{"compound": "Y2Ni2O7", "space_group": "Fd-3m, cubic", "method": "r2SCAN+U", "specific heat at constant volume at 298 K [J/(g K)]": 0.495}
{"compound": "ZnSeO4", "space_group": "Cmcm, orthorhombic", "method": "DFT-r2SCAN", "specific heat at constant volume at 298 K [J/(g K)]": 0.528}
{"compound": "rock-salt KCl", "space_group": "Fm-3m", "method": "r2SCAN+rVV10", "specific heat at constant volume at 298 K [J/(g K)]": 0.648}
{"compound": "Y2O2Se", "space_group": "P-3m1, trigonal", "method": "DFT-r2SCAN", "specific heat at constant volume at 298 K [J/(g K)]": 0.370}
{"compound": "NaCN phase III", "method": "DFT-r2SCAN", "specific heat at constant volume at 298 K [J/(g K)]": 1.28}
{"compound": "rock salt CaS", "space_group": "Fm-3m, cubic", "method": "DFT-r2SCAN", "specific heat at constant volume at 298 K [J/(g K)]": 0.636}
{"compound": "CsMnF4", "space_group": "P4/n", "method": "r2SCAN+U", "specific heat at constant volume at 298 K [J/(g K)]": 0.491}
{"compound": "RbF", "space_group": "Pm-3m, cubic", "method": "DFT-r2SCAN", "specific heat at constant volume at 298 K [J/(g K)]": 0.460}
{"compound": "SrAlSiH", "space_group": "P3m1, trigonal", "method": "DFT-r2SCAN", "specific heat at constant volume at 298 K [J/(g K)]": 0.503}
{"compound": "zavaritskite (BiOF)", "space_group": "P4/nmm, tetragonal", "method": "DFT-r2SCAN", "specific heat at constant volume at 298 K [J/(g K)]": 0.275}
{"compound": "TiFeRuGe", "space_group": "F-43m, cubic", "method": "DFT-r2SCAN", "specific heat at constant volume at 298 K [J/(g K)]": 0.324}
{"compound": "NbRhSn half-Heusler", "method": "DFT-r2SCAN", "specific heat at constant volume at 298 K [J/(g K)]": 0.223}